* GaSr₂Se₄ [#14]: the study of doping limits (r2SCAN+rVV10, against HSE06's band edges) n-type doping limit below the conduction-band bottom 0.33 eV, p-type doping limit above the valence-band top 0.30 eV, higher doping limit 0.33 eV